La2AuZn in Pmma
functional: DFT-r2SCAN
DOS at the Fermi level (SOC included): 0.75 per eV per atom

CoGa2Se4 in P-3m1
functional: r2SCAN+rVV10
remark: metallic, and in good metals electrons carry most of the heat
Pugh's ratio B/G: 1.92
longitudinal sound velocity: 3.57 km s⁻¹
transverse wave speed cT: 1.98 km s⁻¹
average acoustic velocity: 2.21 km s⁻¹
TD: 234 K
κL,min: 0.53 W m-1 K-1

CdZnGeSe4 in I-4, ε = +2.4% along [100], all other strain components zero
functional: PET-MAD-S 1.6+D3(BJ) (machine-learned potential)
ΔE vs. the undeformed cell: 3.042 meV/atom
uniaxial stress (tension positive): 1.538 GPa

Tl2TiI4Br2 in C2/m
functional: DFT-HSE06
calculated minimum direct energy gap: 1.73 eV
calculated band gap with SOC: 1.62 eV
calculated direct gap Eg,dir with spin-orbit coupling included: 1.64 eV

amorphous Nb0.71Bi0.29Ox
functional: r2SCAN+rVV10
remark: a learned potential made the glass
cv (harmonic, 100 K): 0.173 J/g·K
cv (harmonic, 150 K): 0.248 J/g·K
cv (harmonic, 200 K): 0.304 J/g·K
cv (harmonic, 250 K): 0.346 J/g·K
cv (harmonic, 300 K): 0.377 J/g·K
cv (harmonic, 400 K): 0.418 J/g·K

cubic NaBr(100)/cubic CsCl(100) interface
functional: r2SCAN+rVV10 with HSE06 band edges
valence-band edge of NaBr above that of CsCl: 1.20 eV
conduction-band edge of NaBr above that of CsCl: -0.0462 eV

MnNi3Zn4 in Immm
functional: DFT-r2SCAN
average QTAIM charge of Mn: 0.64 e
average QTAIM charge of Ni: -0.37 e
average QTAIM charge of Zn: 0.11 e

Ba2Ir3As4 in Fmmm
functional: DFT-r2SCAN
shear modulus: 23.0 GPa
Young's modulus (Y): 59.8 GPa
Poisson's ratio σ: 0.30
crystal density: 8.97 g/cm3
K: 42.6 GPa
universal anisotropy index A^U: 1.5

SrPb2SnBr8 in P2/m
functional: r2SCAN+rVV10
me*[010]: 0.35 m0
electron effective mass at 8° from the c axis: 0.83 m0
CB effective mass me* at 8° from the a* direction: 3.1 m0

C16H14Ag4I5N in Pc
functional: r2SCAN+rVV10
energy above the hull (EAH): 132 meV/atom
crystal binding energy relative to isolated atoms: 4.60 eV/atom
crystal density: 3.66 g/cm3
energy of formation including the spin-orbit interaction: -0.074 eV/atom

Au2Ti6N5 in R-3m
functional: DFT-r2SCAN
average volume per atom: 11.3 Å3/atom

rhombohedral Ti5Al2C3(0001)/antiperovskite Sr3BiN(110)
functional: r2SCAN+rVV10
remark: this method failed a lab check: work of separation
ideal work of separation: 1.02 J/m²

KNa2P in Pmmn
functional: WC
frequency of the lowest Γ-point optical mode (negative values denote imaginary frequencies): 55.88 cm-1

Ce2O(CN2)2 in C2/c
functional: DFT-r2SCAN
electric field gradient (EFG) Vzz at carbon nuclei: -4.11 ×10²¹ V/m²
η of the EFG at C: 0.07
electric field gradient (EFG) Vzz at oxygen nuclei: -0.97 ×10²¹ V/m²
η of the EFG at O: 0.34
modulus of the oxygen nuclear quadrupole coupling e²Qq/h: 0.601 MHz
highest zero-field quadrupole resonance frequency of the O nuclei: 0.176 MHz

ordered Mg0.25Cd0.25Zn0.5Se in R3m
functional: r2SCAN+rVV10
bulk modulus B0: 59 GPa

LiAgPuO4 in Imma
functional: DFT-r2SCAN
me*[010]: 3.1 m0

Ni(VO)2(PO4)2 in P21/c
functional: r2SCAN+U
stiffness matrix element C11: 289 GPa
stiffness matrix element C12: 78.0 GPa
stiffness matrix element C13: 69.8 GPa
stiffness matrix element C22: 185 GPa
stiffness matrix element C23: 69.4 GPa
stiffness matrix element C33: 128 GPa

AsNO in Cc
functional: DFT-r2SCAN
remark: without LO-TO splitting
top zone-centre optical mode: 1010 cm-1

C12H11N5O2S in P-1
functional: r2SCAN+rVV10
average volume per atom: 10.2 Å3/atom

B1 YN, native N interstitial
functional: DD-RSH-CAM
acceptor ionization energy (0/1-): 0.82 eV
E_CBM - E(0/1-): 0.27 eV

ScPdGa in Pnma, neutral Sc vacancy, scandium chemical potential at its upper limit
functional: DFT-r2SCAN
defect formation energy without geometry optimisation: 3.23 eV
change in total magnetization: 0.0 μB

La2WN4 in Fddd, p-type carriers
functional: r2SCAN with spin–orbit coupling
absolute Seebeck coefficient S(T = 600 K) at doping level N = 1e+18 cm⁻³: 766 uV/K
absolute Seebeck coefficient S(T = 600 K) at doping level N = 1e+19 cm⁻³: 568 uV/K
absolute Seebeck coefficient S(T = 600 K) at doping level N = 1e+20 cm⁻³: 372 uV/K
absolute Seebeck coefficient S(T = 600 K) at doping level N = 1e+21 cm⁻³: 187 uV/K

Al2BiSbTe4 in P2/m, at 3 GPa
functional: DFT-r2SCAN
average volume per atom: 26.7 Å3/atom

Sr6PdZn5 in Cmmm
functional: DFT-r2SCAN
ε2^inter(0.5 eV): 57
ε2^inter(0.75 eV): 28
ε2^inter(1 eV): 19
ε2^inter(1.25 eV): 12
ε2^inter(1.5 eV): 7.4
ε2^inter(2 eV): 7.5